{"formula": "Mg2AuInTe4", "sg": "I-42m", "xc": "an optimally tuned hybrid (PBE-based, with a spin-orbit correction)", "theoretical smallest vertical gap minus fundamental gap at the optimally tuned hybrid level [eV]": 0.00}
{"formula": "Sn3S2Se4", "sg": "Cm", "xc": "r2SCAN+D3(BJ)", "formation energy [eV/atom]": -0.49}
{"formula": "Cr3Si contact to Si (001), with Ba segregated at the interface", "xc": "DFT-r2SCAN", "specific interfacial energy [J/m2]": 1.55}
{"formula": "BaCoN3", "sg": "C2/m", "case": "(010) facet, BaCoN3-terminated, with BaCoN3 beneath, from the bulk band edges", "xc": "DFT-r2SCAN", "surface ionisation energy [eV]": 2.78}
{"formula": "AlF6HgTl", "sg": "Imma", "xc": "r2SCAN shifted to the HSE06 gap", "absorption threshold for vertical transitions at α = 1 μm⁻¹ [eV]": 4.53, "theoretical energy difference ΔE (absorption onset minus band gap) [eV]": 0.24, "absorption threshold for vertical transitions at α = 10 μm⁻¹ [eV]": 4.69, "coefficient of direct absorption for 589 nm light [per μm]": 0.00, "theoretical maximum power conversion efficiency of a 0.5 μm thick solar cell from direct absorption [%]": 0.0}
{"formula": "N6Ta5", "sg": "P6_3/mcm", "case": "(11-20) facet", "xc": "DFT-r2SCAN", "work function Φ [eV]": 3.84}
{"formula": "FeO8P2V", "sg": "P1", "xc": "r2SCAN+U", "single-crystal elastic constant C11 [GPa]": 172, "single-crystal elastic constant C12 [GPa]": 146, "single-crystal elastic constant C13 [GPa]": 112, "single-crystal elastic constant C22 [GPa]": 193, "single-crystal elastic constant C23 [GPa]": 111, "single-crystal elastic constant C33 [GPa]": 229}
{"formula": "NSnTh", "sg": "P4/nmm", "xc": "DFT-r2SCAN", "density of states at the Fermi energy including spin-orbit interaction [per eV per atom]": 0.26}
{"formula": "FeIrNi2", "sg": "Pmmn", "xc": "DFT-r2SCAN", "volume per atom [Å^3/atom]": 12.0}
{"formula": "AlNbO6Sr2", "sg": "I4/mmm", "case": "P4/mmm ordering, 100% unlike pairs", "xc": "SevenNet-l3i5 (machine-learned potential)", "volume per atom [Å^3/atom]": 12.2}
{"formula": "F6HgV", "sg": "R-3", "xc": "DFT-r2SCAN", "electron band mass [m0]": 4.90}
{"formula": "AgSc2InTe4", "sg": "Cmcm", "xc": "r2SCAN+rVV10", "real permittivity ε′ at 633 nm": 18, "Im(ε) at 633 nm": 17}
{"formula": "HfNb5", "sg": "C2/m", "case": "on the lattice of TiNb5", "xc": "DFT-PBEsol", "minimum optical phonon frequency ω_min at the Γ point (imaginary modes negative) [cm⁻¹]": 98.45}
{"formula": "Ba9SrTi10O30", "sg": "P4", "xc": "HSEsol", "formation energy [eV/atom]": -3.35}
{"formula": "cristobalite-like boron orthophosphate", "case": "electron carriers", "xc": "r2SCAN with spin–orbit coupling", "S at carrier concentration 1e+18 cm⁻³ and T = 300 K [μV K⁻¹]": -419, "S at carrier concentration 1e+19 cm⁻³ and T = 300 K [μV K⁻¹]": -227, "S at carrier concentration 1e+20 cm⁻³ and T = 300 K [μV K⁻¹]": -76}
{"formula": "TiTa2MoO6", "sg": "R3", "xc": "DFT (LDA)", "remark": "doubtful: it includes the strain energy of another functional's geometry", "formation energy [eV/atom]": -2.58}
{"formula": "GaLa4SSe2", "sg": "P2/m", "xc": "r2SCAN+rVV10", "CIELAB lightness L*": 61, "CIELAB a* (+ red, − green)": 5, "b* (CIELAB color)": 8, "metric chroma C*ab": 10}
{"formula": "AcRuO4Br", "sg": "C2/m", "xc": "DFT-r2SCAN", "DOS effective mass md* of the conduction band [m0]": 12, "conduction band effective density of states Nc at 300 K [cm^-3]": 1.1e+21, "spacing of the two lowest conduction bands in the spin channel of the CBM [eV]": 0.00, "valence-band hole effective mass [m0]": 7.2, "hole DOS mass mdh [m0]": 6.0, "effective density of states in the valence band at 300 K [cm^-3]": 3.7e+20}
{"formula": "GaHfS2", "sg": "R-3m", "xc": "DFT-HSE06", "electronic DOS in a window of about ±0.2 eV centered on the Fermi energy [states/eV per atom]": 0.345, "mean Fermi velocity ⟨vF⟩ [10⁵ m/s]": 6.856}
{"formula": "Fe2Ni2Pd3", "sg": "C2/m", "xc": "DFT-r2SCAN", "remark": "metallic, and in good metals electrons carry most of the heat", "K/G": 2.87, "speed of longitudinal sound waves [km/s]": 5.20, "transverse wave speed cT [km/s]": 2.54, "average sound speed v_avg [km/s]": 2.85, "Debye temperature (ΘD) [K]": 360, "κ_min [W/m·K]": 1.0}
{"formula": "COS2Y4", "sg": "P2/m", "xc": "DFT-r2SCAN", "visible light transmittance of a 10 nm film [%]": 71, "hyperbolic bandwidth [eV]": 0.00, "avg. Im ε_inter for λ from 800 to 2500 nm": 12}
{"formula": "Cu4La4O4SSe3", "sg": "P4mm", "xc": "DFT-r2SCAN", "refractive index n⊥ for polarisation normal to c": 2.715, "nc": 2.508}
{"formula": "BaInO6SbSr", "sg": "F-43m", "xc": "DFT-r2SCAN", "powder SHG coefficient [pm/V]": 0.16, "max. d_SHG (all polarizations parallel) [pm/V]": 0.22, "index of refraction": 2.011, "Miller's ratio [pm/V]": 0.006}
{"formula": "Fr5CuO2Te", "sg": "P4/mmm", "xc": "r2SCAN+rVV10", "average Bader volume of Fr [Å³]": 42.8, "average Bader volume of Cu [Å³]": 25.6, "average Bader volume of O [Å³]": 17.0, "average Bader volume of Te [Å³]": 61.0}
{"formula": "Br2FeO2Sc", "sg": "Pmm2", "xc": "r2SCAN+U+rVV10", "hole DOS mass mdh [m0]": 6.7, "effective density of states in the valence band at 300 K [cm^-3]": 4.4e+20, "splitting between the top valence band and the next same-spin band [eV]": 0.00}
{"formula": "Nb4NiAs", "sg": "P4/mcc", "case": "(101) surface, 7.8 Å film", "xc": "DFT-PBEsol", "E_surf [J/m2]": 2.28}
{"formula": "BCsO4Si", "sg": "Pna2_1", "xc": "DFT-r2SCAN", "energy above hull (E_hull) [meV atom⁻¹]": 19, "cohesive energy of the solid [eV/atom]": 5.99, "density [g/cm3]": 4.16}
{"formula": "PtSe8Sn2Ti", "sg": "P1", "case": "neutral Se vacancy (V_Se) (site 7 of 8), 24-atom simulation cell, with respect to the elemental phases", "xc": "GAM", "remark": "doubtful: it includes the strain energy of another functional's geometry", "formation enthalpy [eV]": 0.78}
{"formula": "Rh2TaZr", "sg": "P4/mmm", "xc": "optB88-vdW", "electronic DOS in a window of about ±0.2 eV centered on the Fermi energy [states/eV per atom]": 0.859, "mean Fermi velocity ⟨vF⟩ [10⁵ m/s]": 3.340}
{"formula": "Gd2Ge2Sc", "sg": "P4/mbm", "xc": "DFT-r2SCAN", "volume per atom [Å^3/atom]": 23.4}
{"formula": "MnNiIr2", "sg": "I-4m2", "xc": "DFT-r2SCAN", "plasma energy ħω_p [eV]": 3.59, "rms electron group velocity at EF [×10⁵ m/s]": 2.35, "electrical resistivity times electron MFP [×10⁻¹⁶ Ω m²]": 11.4, "min. plasma freq. [eV]": 2.88, "maximum plasma frequency [eV]": 3.90, "ρλ product along the best axis [×10⁻¹⁶ Ω m²]": 10.1}
{"formula": "cadmium pyrovanadate", "sg": "P-1", "xc": "r2SCAN shifted to the HSE06 gap", "zero-frequency electronic refractive index": 2.13, "electronic contribution to the dielectric constant": 4.55, "index of refraction at 589 nm": 2.20, "birefringence in the long-wavelength limit": 0.100, "birefringence at 589 nm": 0.115, "νd": 22}